Computed values

r²SCAN+D3(BJ)+SOC predicts that TaYS₄ [P2/m] has an atomic volume of 22.9 Å³/atom. r2SCAN meta-GGA predicts that the (110) surface plane of Cr₂AgS₄ [Fd3̄m] (terminated by AgCrS₂ over S) has a workfunction of 5.70 eV.